Q: What does r²SCAN+rVV10 give for InSiPS2 (space group P2_12_12, orthorhombic)?
A: The unit cell volume (80 atoms) is 2007 Å³.

Task: estimate the vdW-DF result for Mg2Zn4Se5Te (space group P3m1, trigonal).
Answer: volume of the conventional unit cell (Z = 1) 323.0 Å³

Task: estimate the PET-OMAD-S (machine-learned potential) result for In2Ga5As6Sb (space group R3m, rhombohedral).
Answer: cell volume (hexagonal axes) 1054 Å³ and number of atoms in the cell 42

Q: What does r²SCAN give for Mg8Zn2Al (space group Immm, orthorhombic)?
A: The volume of the conventional unit cell (Z = 2) is 445.9 Å³.

Task: estimate the LDA result for ordered Sn0.5Ge0.5S0.5Se1.5 (space group P2_1/m, monoclinic).
Answer: unit-cell volume (12 atoms) 269.1 Å³

Task: estimate the GGA-PBE result for PbSiGe2 (space group Cm, monoclinic).
Answer: volume of the conventional unit cell 432.4 Å³, number of formula units Z 4 and volume per atom 27.02 Å³

Q: What does r²SCAN+U give for CuFeF6 (space group R-3)?
A: The volume of the conventional unit cell (hexagonal axes) is 285.6 Å³, the number of formula units Z is 3 and the volume per atom is 11.90 Å³.

Q: What does GGA-PBE give for CaCo2Sb2 (space group P4/nmm, tetragonal)?
A: The unit cell volume is 196.5 Å³ and the number of atoms in the cell is 10.

Task: estimate the revPBE result for orthorhombic potassium cyanide (space group Pmmn, orthorhombic).
Answer: unit-cell volume 153.9 Å³, number of formula units Z 2 and volume per atom 25.65 Å³

Q: What does GGA-PBEsol give for Ru2AuAl3 (space group Cmmm, orthorhombic)?
A: The cell volume is 165.5 Å³ and the number of formula units Z is 2.

Task: estimate the r²SCAN result for Li4Pu3SbS8 (space group R-3m, rhombohedral).
Answer: unit cell volume (hexagonal axes) 1021 Å³, number of formula units Z 3 and volume per atom 21.28 Å³

Task: estimate the PBEsol+D3(BJ) result for wurtzite indium monophosphide.
Answer: volume of the unit cell 100.2 Å³ and number of atoms in the cell 4

Task: estimate the GGA-PBE result for HfNb2VC4 (space group R3m, rhombohedral).
Answer: unit cell volume (hexagonal axes) 264.3 Å³, number of atoms in the cell 24 and volume per atom 11.01 Å³

Task: estimate the GGA-PBE result for FeNiZnSn (space group P4mm, tetragonal).
Answer: volume of the conventional unit cell 58.09 Å³, number of formula units Z 1 and volume per atom 14.52 Å³

Task: estimate the PET-OMat-S (machine-learned potential) result for MgZn3O4 (space group R3m, rhombohedral).
Answer: volume of the conventional unit cell (hexagonal axes) 296.5 Å³ and number of formula units Z 3

Q: What does r²SCAN give for Cd2OTe (space group I-42d, tetragonal)?
A: The cell volume (Z = 4) is 383.7 Å³.